Computed values

CmHCl2 in R3m by r2SCAN+rVV10 -> mean Bader charge (Cm) 1.93 e, mean Bader charge (H) -0.57 e, mean Bader charge (Cl) -0.68 e
Mg2Co3Ga in P63/mmc by r²SCAN -> mean Bader charge (Mg) 1.58 e, mean Bader charge (Co) -0.87 e, mean Bader charge (Ga) -0.56 e
Co3 Ni1 Sc4 in P4/mmm by r²SCAN -> mean Bader charge (Sc) 1.44 e, mean Bader charge (Co) -1.42 e, mean Bader charge (Ni) -1.52 e
Ca6 H1 N1 Sn2 in Fm-3m by r²SCAN -> mean Bader charge (Ca) 1.33 e, mean Bader charge (Sn) -2.56 e, mean Bader charge (N) -2.02 e, mean Bader charge (H) -0.85 e
Ti3AuGa2 in P4/mmm by r²SCAN -> mean Bader charge (Ti) 1.07 e, mean Bader charge (Au) -1.21 e, mean Bader charge (Ga) -1.00 e
ordered CaMg0.75Zn0.25 in P4/mmm by r²SCAN -> mean Bader charge (Ca) 1.22 e, mean Bader charge (Mg) -1.11 e, mean Bader charge (Zn) -1.56 e
Ge2 Sc1 Y1 in Pmc2_1 by r²SCAN -> mean Bader charge (Y) 1.53 e, mean Bader charge (Sc) 1.45 e, mean Bader charge (Ge) -1.49 e
Ba2YbRuO6 in Fm-3m by r²SCAN -> mean Bader charge (Ba) 1.58 e, mean Bader charge (Yb) 2.11 e, mean Bader charge (Ru) 2.13 e, mean Bader charge (O) -1.24 e
ordered RhSn0.75Ge0.25 in Pm by r²SCAN -> mean Bader charge (Rh) -0.62 e, mean Bader charge (Sn) 0.70 e, mean Bader charge (Ge) 0.39 e
Ir1 Rh1 Si1 Zn1 in F-43m by r²SCAN -> mean Bader charge (Rh) -0.52 e, mean Bader charge (Ir) -1.09 e, mean Bader charge (Zn) 0.64 e, mean Bader charge (Si) 0.97 e
Ag1 Bi3 Pd12 in P4/mmm by r²SCAN -> mean Bader charge (Pd) -0.19 e, mean Bader charge (Ag) 0.11 e, mean Bader charge (Bi) 0.71 e
Mg5 Sc1 Y4 in P4/mmm by r²SCAN -> mean Bader charge (Y) 1.00 e, mean Bader charge (Sc) 0.87 e, mean Bader charge (Mg) -0.98 e